Calculated properties

r²SCAN run on CdI2-type YbI2 (P-3m1) finished: total spin moment per formula unit = 0.00 μB